* DyBi2O4I in P4/mmm: self-consistent phonons (a learned potential corrected by PBEsol, on DFT's structure as the potential relaxed it when warm) dynamical stabilization temperature (SCPH, PBEsol-corrected potential) 0.0 K, static frequency of the softest cell-doubling phonon at 300 K (SCPH, PBEsol-corrected potential) 22 1/cm, static frequency ω of the lowest-lying q = 0 optical phonon at T = 300 K by SCPH on a PBEsol-corrected potential 56 1/cm, minimum static SCPH frequency in the superlattice at 300 K with a PBEsol-corrected potential 22 1/cm, S$_{vib}$(300 K) from SCPH with a PBEsol-corrected MLIP 236.0 J/(mol K), SCPH phonon free energy at 300 K using a machine-learned potential corrected to PBEsol -2.7 meV/atom
* RbSmTe$_{2}$ in R$\bar{3}$m, no. 166: self-consistent phonons (a learned potential corrected by PBEsol, on DFT's structure as the potential relaxed it when warm) dynamical stabilization temperature (SCPH, PBEsol-corrected potential) 0.0 K, static frequency of the softest cell-doubling phonon at 300 K (SCPH, PBEsol-corrected potential) 25 1/cm, static frequency ω of the lowest-lying q = 0 optical phonon at T = 300 K by SCPH on a PBEsol-corrected potential 61 1/cm, static frequency of the lowest zone-centre optic mode, provided it is polar, at 300 K from SCPH using a potential corrected to PBEsol 61 1/cm, minimum static SCPH frequency in the superlattice at 300 K with a PBEsol-corrected potential 25 1/cm, S$_{vib}$(300 K) from SCPH with a PBEsol-corrected MLIP 193.6 J/(mol K)